Calculated properties

HSE06 gives orthorhombic AuCsTe2Zn (space group Cmme) a unit cell volume (20 atoms) of 719.0 Å³.
RPBE gives cubic AgCo2Ta (space group Fm-3m) a conventional cell volume (Z = 4) of 224.7 Å³.
SCAN+rVV10 gives hexagonal BaO3Pd (space group P63mc) a unit cell volume of 147.8 Å³ and a number of formula units Z of 2.
r2SCAN gives orthorhombic Bi3CoMn (space group Cmmm) a volume of the conventional unit cell (20 atoms) of 494.0 Å³ and a volume per atom of 24.70 Å³.
r2SCAN predicts that monoclinic Cr2O16P5 (space group P2/c) has a cell volume (46 atoms) of 616.4 Å³.
PET-OMAD-S (machine-learned potential) gives tetragonal HfO4Sn (space group P-421m) a volume of the unit cell (12 atoms) of 147.6 Å³.
HSE06 gives monoclinic AlIn4N5 (space group Cm) a unit cell volume of 286.4 Å³, a number of formula units Z of 2 and a volume per atom of 14.32 Å³.
r²SCAN+D3(BJ) predicts that monoclinic Mo2SSe3 (space group P2/m) has a cell volume V of 237.9 Å³ and a number of formula units Z of 2.
PET-MAD-S 1.6+D3(BJ) (machine-learned potential) predicts that rhombohedral InSbSeTe2 (space group R3m) has a volume of the unit cell (hexagonal axes) of 446.1 Å³ and a number of atoms in the cell of 15.
PBE+D3(BJ) gives rhombohedral ordered AlTe0.5Se0.5 (space group R3m) a unit cell volume (hexagonal axes, 12 atoms) of 328.9 Å³.
Stillinger-Weber (force field) predicts that trigonal ordered Hg0.5Zn0.5Se0.5Te0.5 (space group P3m1) has a cell volume V (4 atoms) of 110.8 Å³.
AM05 gives rock-salt HfN (space group Fm-3m) a conventional cell volume of 90.19 Å³ and a number of formula units Z of 4.
r2SCAN gives Ac3P2S (space group Immm) a unit cell volume (12 atoms) of 364.7 Å³ and a volume per atom of 30.39 Å³.
r2SCAN gives NiPtBe2 (space group Fm-3m) a volume of the conventional unit cell of 161.0 Å³ and a number of atoms in the cell of 16.
GFN1-xTB (tight binding) predicts that trigonal GaInP2 (space group P3m1) has a unit cell volume of 96.46 Å³ and a number of formula units Z of 1.
PBE+D3(BJ) gives monoclinic SSe5Sn2Ti (space group Cm) a conventional cell volume of 425.2 Å³ and a number of formula units Z of 2.